amorphous Be2Y2O5 on monolayer MoS2 by r²SCAN with hybrid band edges (remark: a learned potential made the glass; this method failed its lab check) => electron barrier 3.747 eV, hole barrier 0.743 eV
tetragonal Pd4Se(100)/palmierite-type Ba3V2O8(01-12) interface by r²SCAN+rVV10 with HSE06 band edges (remark: this method failed a lab check: a barrier's change between two metals on one substrate) => electron barrier 1.98 eV, hole barrier 3.36 eV
La4SnSi in P2_1/m by r²SCAN => density 6.21 g/cm³
InGaNAs in R3m, -2% biaxial strain in the (0001) plane by r²SCAN => strain normal to the (0001) plane 1.082 %
CeCrSbO6 in P-31c by r²SCAN+U => mean Bader basin volume (Ce) 16.1 Å³, mean Bader basin volume (Cr) 7.6 Å³, mean Bader basin volume (Sb) 8.9 Å³, mean Bader basin volume (O) 13.4 Å³
Rh5GaB2 in Immm by r²SCAN => elastic constant (C11) 296 GPa, elastic constant (C12) 138 GPa, elastic constant (C13) 224 GPa, elastic constant (C22) 468 GPa, elastic constant (C23) 169 GPa, elastic constant (C33) 312 GPa
Ca3Ir4Sn4 in I-43m by r²SCAN => mean Bader basin volume (Ca) 15.6 Å³, mean Bader basin volume (Ir) 26.2 Å³, mean Bader basin volume (Sn) 26.2 Å³
X1 phase Y2SiO5, Mg substitutional on Y, site 4e at 0.03 0.13 0.23 by r²SCAN with HSE06 band edges (remark: further charges may be stable) => unpaired electrons (charge +2) 1, unpaired electrons (charge 0) 1, unpaired electrons (charge -1) 0.00
Co2NiRh in I4/mmm by r²SCAN => site moments (Co) 2.16 μB, site moments (Ni) 0.85 μB, site moments (Rh) 0.88 μB
AuSn2Te in R-3m by r²SCAN+rVV10 => absorption of a small sphere in water (400 to 700 nm) 9.6 μm²/μm³, absorption of a small sphere in water (700 to 1350 nm) 2.3 μm²/μm³
Mg2Al2Se3S2 in P-3m1 by r²SCAN+rVV10 => distance to the next valence band 0.00 eV
BaTiSi3O9 in P-6c2 by r²SCAN => isotropic shear modulus 61.9 GPa, isotropic Young's modulus 159 GPa, elastic constant C11 198 GPa, elastic constant C13 83.8 GPa, elastic constant C44 59.1 GPa, elastic constant C66 64.3 GPa